Calculated properties

According to MACE-MPA-0 (machine-learned potential), rhombohedral Ti$_{7}$NbC$_{4}$ (R3m, rhombohedral) has a conventional cell volume (hexagonal axes) of 483.8 Å³ and a number of formula units Z of 3.